Computed values

Within DFT (r2SCAN), the (13-1) surface of Ni7Pt5 (space group P2) (remark: on the second side of (13−1), with the saddle 0.64 eV below the gas) is found to have a barrier to splitting gaseous H2S in r2SCAN of 0.00 eV.